Calculated properties

ZrMnSi2 (Immm) by r²SCAN → energy above the convex hull 8 meV/atom, cohesive energy (E_coh) 5.21 eV per atom, total density of states (TDOS) at E_F 0.36 per eV per atom, γ_band 3.36 mJ/(mol K²), crystal density 5.67 g/cm³
Ca2ZrTaN4 (P2/m) by r²SCAN → energy above the convex hull 7 meV/atom, cohesive energy (E_coh) 6.23 eV per atom, total density of states (TDOS) at E_F 0.20 per eV per atom, γ_band 3.68 mJ/(mol K²), crystal density 6.73 g/cm³, ΔH_f (incl. SOC) -1.607 eV per atom
Y2Au4GaAl3 (P-4m2) by r²SCAN → energy above the convex hull 9 meV/atom, cohesive energy (E_coh) 4.31 eV per atom, total density of states (TDOS) at E_F 0.40 per eV per atom, γ_band 9.4 mJ/(mol K²), crystal density 9.52 g/cm³, ΔH_f (incl. SOC) -0.785 eV per atom
Ca9As3N2 (P-3m1) by r²SCAN → energy above the convex hull 105 meV/atom, cohesive energy (E_coh) 3.71 eV per atom, total density of states (TDOS) at E_F 0.22 per eV per atom, γ_band 7.3 mJ/(mol K²), crystal density 3.14 g/cm³
AlB2-type yttrium disilicide (YSi2) by r²SCAN → energy above the convex hull 96 meV/atom, cohesive energy (E_coh) 5.03 eV per atom, total density of states (TDOS) at E_F 0.61 per eV per atom, γ_band 4.29 mJ/(mol K²), crystal density 4.20 g/cm³; vs measured: density = 4.265 g/cm³ (hexagonal, X-ray)
BaAg6Se4 (P-6m2) by r²SCAN → energy above the convex hull 70 meV/atom, cohesive energy (E_coh) 3.15 eV per atom, total density of states (TDOS) at E_F 0.019 per eV per atom, γ_band 0.6 mJ/(mol K²), crystal density 7.46 g/cm³
La2AgAu4Si3 (P-4m2) by r²SCAN → energy above the convex hull 48 meV/atom, cohesive energy (E_coh) 4.46 eV per atom, total density of states (TDOS) at E_F 0.47 per eV per atom, γ_band 11.1 mJ/(mol K²), crystal density 10.26 g/cm³, ΔH_f (incl. SOC) -0.643 eV per atom
Ba2SrMg9 (R-3m) by r²SCAN → energy above the convex hull 31 meV/atom, cohesive energy (E_coh) 1.83 eV per atom, total density of states (TDOS) at E_F 0.74 per eV per atom, γ_band 20.9 mJ/(mol K²), crystal density 2.59 g/cm³
Cu5Au4Ga (P-1) by r²SCAN → energy above the convex hull 21 meV/atom, cohesive energy (E_coh) 3.66 eV per atom, total density of states (TDOS) at E_F 0.29 per eV per atom, γ_band 6.8 mJ/(mol K²), crystal density 13.63 g/cm³, ΔH_f (incl. SOC) -0.073 eV per atom
Mg3NiRh2In3 (P-62m) by r²SCAN → energy above the convex hull 75 meV/atom, cohesive energy (E_coh) 3.44 eV per atom, total density of states (TDOS) at E_F 0.41 per eV per atom, γ_band 8.73 mJ/(mol K²), crystal density 7.24 g/cm³
MgMnSnS4 (Imma) by r²SCAN → energy above the convex hull 37 meV/atom, cohesive energy (E_coh) 3.83 eV per atom, total density of states (TDOS) at E_F 0.10 per eV per atom, γ_band 1.68 mJ/(mol K²), crystal density 3.60 g/cm³, ΔH_f (incl. SOC) -0.971 eV per atom
Rh2ZnGe (Fm-3m) by r²SCAN → energy above the convex hull 49 meV/atom, cohesive energy (E_coh) 4.58 eV per atom, total density of states (TDOS) at E_F 0.35 per eV per atom, γ_band 3.24 mJ/(mol K²), crystal density 10.6 g/cm³
Zr2MoCo (P4/mmm) by r²SCAN → energy above the convex hull 92 meV/atom, cohesive energy (E_coh) 5.55 eV per atom, total density of states (TDOS) at E_F 0.78 per eV per atom, γ_band 7.32 mJ/(mol K²), crystal density 7.97 g/cm³
MgFeIr4Ga2 (P4/mmm) by r²SCAN → energy above the convex hull 0.0 meV/atom, cohesive energy (E_coh) 5.53 eV per atom, total density of states (TDOS) at E_F 0.16 per eV per atom, γ_band 3.04 mJ/(mol K²), crystal density 14.84 g/cm³, ΔH_f (incl. SOC) -0.439 eV per atom
NiRhCuAl (F-43m) by r²SCAN → energy above the convex hull 97 meV/atom, cohesive energy (E_coh) 4.88 eV per atom, total density of states (TDOS) at E_F 0.34 per eV per atom, γ_band 3.16 mJ/(mol K²), crystal density 8.60 g/cm³
BaMg6In2 (P4/mmm) by r²SCAN → energy above the convex hull 11 meV/atom, cohesive energy (E_coh) 2.12 eV per atom, total density of states (TDOS) at E_F 0.36 per eV per atom, γ_band 7.74 mJ/(mol K²), crystal density 3.55 g/cm³